Calculated properties

## Y₃Cu₃Sb₄ in I-43d, cubic, native Cu interstitial (Cuᵢ)
r2SCAN with HSE06 band edges results
transition level above valence band (+1/0): 0.62 eV
transition level below conduction band (+1/0): 0.01 eV